Simulation summary

Calculations on Ca3Pt2Ga2 [Pbcm] with r2SCAN meta-GGA yield a width of the hyperbolic range of photon energy of 0.00 eV, a chroma C* of 6, a lightness L* of 81, a redness a* of -2, a yellowness b* of 6 and a least plasma energy over polarisations of 1.38 eV.
Calculations on Ho2MgSn2 [P4/mbm] with r²SCAN+rVV10 yield a width of the hyperbolic range of photon energy of 0.00 eV, a chroma C* of 3, a lightness L* of 76, a redness a* of 0.00, a yellowness b* of 3 and a least plasma energy over polarisations of 2.59 eV.
Calculations on Dy5Ru2Bi [I4/mcm] with r2SCAN meta-GGA yield a width of the hyperbolic range of photon energy of 0.00 eV, a chroma C* of 2, a lightness L* of 78, a redness a* of 0.00, a yellowness b* of 2 and a least plasma energy over polarisations of 2.49 eV.
With r2SCAN meta-GGA, we obtain for Sc5N4H [I4/m] a width of the hyperbolic range of photon energy of 0.00 eV, a chroma C* of 13, a lightness L* of 54, a redness a* of 11, a yellowness b* of 7 and a least plasma energy over polarisations of 2.70 eV.